Computed values

| crystal | space group | system | functional | remark | result | experiment |
|---|---|---|---|---|---|---|
| lanthanum fluoride molybdate | P2$_1$/c, #14 | - | DFT (r2SCAN) | - | E above hull 9 meV/atom; cohesive energy (E$_{coh}$) 6.18 eV per atom; crystal density 4.70 g/cm^3 | - |
| Ga$_4$Co$_3$ | R$\bar{3}$m, #166 | - | DFT (r2SCAN) | - | phonon free energy F$_{ph}$(50 K) 34 meV/atom; phonon free energy F$_{ph}$(100 K) 31 meV/atom; phonon free energy F$_{ph}$(200 K) 15 meV/atom; phonon free energy F$_{ph}$(298 K) -11 meV/atom; phonon free energy F$_{ph}$(600 K) -135 meV/atom; phonon free energy F$_{ph}$(1000 K) -359 meV/atom | - |
| AlZn$_2$AgSe$_4$ | I$\bar{4}$2m, #121 | - | r²SCAN+rVV10 | - | crystal density 5.17 g/cm^3; formation energy ΔE$_{cp}$ relative to the most competing phases 10 meV/atom; cohesive energy (E$_{coh}$) 3.40 eV per atom | - |
| vertical SnO/MoSe$_2$ heterostructure of monolayers | - | - | r²SCAN+rVV10 with HSE06 band edges | this method failed a lab check: barrier for holes | barrier height for holes going from MoSe$_2$ to SnO 0.574 eV | - |
| Co3Sn2S2 | R-3m | neutral Sn vacancy, site 3a at 0 0 0, Sn-rich | DFT (r2SCAN) | - | unrelaxed defect formation energy 2.58 eV; change in total magnetic moment -3.8 Bohr magnetons | - |
| RuMn$_3$Nb$_2$ | P6$_3$/mmc, #194 | - | DFT (r2SCAN) | - | net spin moment 0.00 μB/atom | - |
| RuPu | Pm$\bar{3}$m, #221 | +2.4% uniaxial strain along [110] | DFT (PBEsol) | doubtful | crystal density 15.63 g/cm^3; mean NN distance 2.858 angstrom; minimum distance from Pu to its nearest neighbors 2.858 angstrom; largest Pu–ligand distance in the first coordination shell 2.898 angstrom; mean transverse normal strain -1.166 % | unstrained RuPu (CsCl type, Pm-3m): density = 14.87 g/cm³ (from X-ray cell) |
| CdNiMgLa | Cmc2$_1$, #36 | - | DFT (r2SCAN) | - | Bader partial charge averaged over La sites 1.19 e; Bader partial charge averaged over Mg sites 1.33 e; Bader partial charge averaged over Ni sites -1.47 e; Bader partial charge averaged over Cd sites -1.05 e | - |
| BaNbF7 | Pa-3 | - | r²SCAN+SOC | - | spin splitting ΔE$_{VB}$ 0.00 meV; k-linear spin-splitting coefficient of the valence band 0.00 eV Å; energy separation of the spin-split conduction bands 0.00 meV; coefficient α of the linear-in-k spin splitting in the conduction band 0.00 eV Å | - |
| LiCr2VO6 | R3 | - | r²SCAN+U | - | N$_v$ at 300 K 1.7e+20 cm⁻³; splitting between the top valence band and the next same-spin band 0.12 eV; energy distance to the opposite-spin VBM 1.43 eV | - |
| AgScS$_2$ | C2, #5 | - | DFT (r2SCAN) | - | theoretical E$_g$^dir 2.020 eV | - |
| W2TiS5Te | Cm | - | rev-vdW-DF2 | - | enthalpy of formation -0.91 eV per atom | - |